Computed values

## AuRhLa₄ [P4/mcc, #124]
r2SCAN results
cohesive energy: 4.64 eV/atom
volumetric mass density: 7.99 g/cm^3

## ZnMn₂C [R3̄m, #166]
r2SCAN results
magnetization M: 1.2 μ_B/atom

## thallium(I) perchlorate [Pnma, #62], electrons in the conduction band
r2SCAN + SOC results
(S²σ/τ)_max at T = 300 K: 12 ×10¹⁰ W/(m K² s)
(S²σ/τ)_max at T = 600 K: 27 ×10¹⁰ W/(m K² s)
(S²σ/τ)_max at T = 900 K: 34 ×10¹⁰ W/(m K² s)

## Al₃Ba₃As₅ [R3̄c, #167], Se substitutional on As (Se(As)), site 18e at 0.63 0 0.25
HSE06 results
(+/0) level relative to the valence band maximum: 1.85 eV
(+/0) level's depth below the conduction band minimum: 0.09 eV
(0/-) level relative to the valence band maximum: 1.90 eV
(0/-) level's depth below the conduction band minimum: 0.04 eV